Calculated properties

monoclinic Cd1 Cu2 Pr2 [C2/m]
functional: r²SCAN
unit cell volume: 468.8 Å³
number of atoms in the cell: 20

tetragonal Ge1 La1 Pt1 [I4₁md]
functional: PBEsol
volume of the conventional unit cell: 269.0 Å³
number of atoms in the cell: 12

cubic Hf3 O1 Ta1 [Pm3̄m]
functional: PBEsol
volume of the conventional unit cell (5 atoms): 85.24 Å³

monoclinic O4 W1 Y1 [C2/c]
functional: PBEsol
cell volume: 286.0 Å³
number of atoms in the cell: 24

Si
functional: LDA
cell volume V: 156.5 Å³
number of atoms in the cell: 8

monoclinic Cu1 S6 Se3 [C2]
functional: PBE
cell volume: 1462 Å³
number of formula units Z: 4

monoclinic Al3 Co1 Cu2 Li1 Sc1 Zr1 [Pm]
functional: HSE06
conventional cell volume (9 atoms): 142.3 Å³

AgAuZnSiTe4 [I-4]
functional: HSE06
unit-cell volume (Z = 2): 477.0 Å³